Tl3Co2F7 in C2, monoclinic by r2SCAN+U+rVV10 → total magnetic moment per atom 0.0 Bohr magnetons per atom
Mn2CoSn3 (001) in Cmmm, orthorhombic, outermost layer half a layer of Sn, subsurface Mn2CoSn by r²SCAN → Sn surface-atom displacement along the outward normal, referenced to the slab center -0.04 Å
SrCaNi2H6 in P4/mmm, tetragonal by r2SCAN, from the optical spectrum → Drude plasma frequency 4.98 eV
Sc5HfN5 in C2/m, monoclinic by r²SCAN → interstitial electron count per f.u. 0.64